Crystal	Space group	Case	Functional	Remark	Enthalpy of formation [eV/atom]	observed
TaMoCN	Imm2	-	r²SCAN	-	-0.73	-
Cd2OTe	I-42d	-	HSE06+D3	-	-0.67	-
NaSc4N3 (sodium scandium nitride)	R-3m	-	r²SCAN	-	-1.57	-
Tb2Cu2In intermetallic	P4/mbm	-	r²SCAN	-	-0.45	-
Zr3Ge0.75As0.25	P42/n	random substitutional alloy	r²SCAN	-	-0.66	-
CsGd(SO4)2	P-3	-	r²SCAN	-	-2.23	-
ZrHfAmKO6	Cm	-	r²SCAN	-	-3.30	-
Ag2GeS3	P21/c	-	r²SCAN+rVV10	-	-0.27	Ag2GeS3 (Cmc21): formation enthalpy -198 kJ/mol, or -0.342 eV/atom (298 K, EMF)
YMnW2O8 (yttrium manganese tungsten oxide)	P1	-	r²SCAN+U	-	-2.55	-
C8H5CoKO5	C2/c	-	r²SCAN+rVV10	-	-0.67	-
ordered ZnS0.6Te0.4	I-4m2	-	DFT-LDA	doubtful: it includes the strain energy of another functional's geometry	-0.62	-
KAu5 intermetallic	P6/mmm	-	r²SCAN	-	-0.25	-
TiTa4 intermetallic	R-3m	-	PET-OMat-S (machine-learned potential)	-	0.04	-
Ti6Pd5Sn intermetallic	Immm	-	r²SCAN	-	-0.51	-
MgY2Cu intermetallic	P4/mmm	-	DFT-LDA	-	-0.12	-
CsSrVS4 (cesium strontium vanadium sulfide)	P21/m	-	r²SCAN+rVV10	-	-1.62	-
CaLuO(BO3)	Pnma	-	r²SCAN	-	-3.37	-
Mo2Si (molybdenum silicide)	I4/mcm	-	r²SCAN	-	-0.32	-
Al6P3As2Sb	Pmm2	-	optB88-vdW	doubtful: it includes the strain energy of another functional's geometry	-0.57	-
thallium titanyl phosphate	Pna21	-	BLYP	-	-2.42	-
BaPtP (barium platinum phosphide)	P-6m2	-	r²SCAN	-	-1.19	-
RbIn5I6 (rubidium indium iodide)	C2/m	-	r²SCAN+rVV10	-	-0.66	-
germanium nitride	Imma	-	r²SCAN	-	-0.02	Ge3N4 (phase not stated): formation enthalpy -15.1 kcal/mol (298 K)
Sm2FeGe4	Amm2	-	GGA-PBEsol	-	-0.56	-
CsMgAcF6 (cesium magnesium actinium fluoride)	Imma	-	r²SCAN	-	-3.90	-
CuAgIn intermetallic	Cc	-	r²SCAN	-	0.02	-
CaLaH5	I41md	-	r²SCAN	-	-0.66	-
MnPt7Si2	I4/mmm	-	r²SCAN	doubtful: it includes the strain energy of another functional's geometry	-0.68	-
Cs2GeP2	Ibam	-	r²SCAN+rVV10	-	-0.53	-
Hf2ZrTaW4Si4	Amm2	1 + 1 superlattice	r²SCAN	-	-0.41	-
vanadium-gallium	P4/mmm	-	r²SCAN	-	-0.23	-
CaPdAg4 intermetallic	F-43m	-	PET-OMAD-S (machine-learned potential)	-	-0.17	-